DFT results

We ran r2SCAN on a dilute Zn solute in Ta2N (space group P-31m) and found that its heat of solution of Zn on Ta's site is 1.92 eV, its heat of solution of Zn on Ta's site at saturation is 2.07 eV and its change of volume by one atom of Zn on Ta's site is -0.5 Å³.